First-principles data

Formula	Symmetry	Theory	Cell volume [Å³]	Number of formula units Z
Sn2SiGeO8	Pm, no. 6	GGA-PBE	128.1	1